## amorphous Ge2TeSe2
r2SCAN with HSE06's shift results
remark: a learned potential made the glass
refractive index at 1550 nm: 3.417

## amorphous Ge2As3Te5
r2SCAN with HSE06's shift results
remark: a learned potential made the glass
refractive index at 1550 nm: 4.196

## amorphous AsSe (atomic ratio As:Se = 42:58)
r2SCAN with HSE06's shift results
remark: a learned potential made the glass
refractive index at 1550 nm: 2.842

## amorphous GeAsSe (atomic ratio Ge:As:Se = 32:33:35)
r2SCAN with HSE06's shift results
remark: a learned potential made the glass
refractive index at 1550 nm: 3.510